{"formula": "Mg4Be3S6Se", "sg": "R3m", "xc": "PET-OMat-S (machine-learned potential)", "formation energy [eV atom⁻¹]": -1.1}